Computed values

compound, space group, method, bulk modulus [GPa]
Ge₃N₂O₃, Cmc2₁, DFT-r2SCAN, 68
Sr11Cd6Sb12, C2/m, r2SCAN+rVV10, 39
ordered CaTe₀.₈S₀.₂, Immm, r2SCAN+rVV10, 45
ScGeNbO6, P42nm, DFT-PBEsol, 208
LaScSe₃, P2₁/m, DFT-HSE06, 48
BSc₄Se₃, Cmmm, DFT-r2SCAN, 91
BaCu₂Rh₃, P6/mmm, DFT-r2SCAN, 125
As₂CdGeRb, P1̄, DFT-r2SCAN, 26
NbRh₆Zr, P6₃/mmc, DFT-r2SCAN, 252
SrZrF6, Fm-3m, SG4, 49
Ag₂BaF₄, I4₁/a, DFT-r2SCAN, 41
BMg₃N₃, P4/mmm, PET-OMat-S (machine-learned potential), 111
rhombohedral CrCl3, R-3, r2SCAN+U+rVV10, 24
InScTe₃Zn, Cmcm, r2SCAN+rVV10, 30
Ta3HfW2, P4/mmm, DFT-PBEsol, 205
Mo₂Ta₃W₃, Immm, DFT-r2SCAN, 264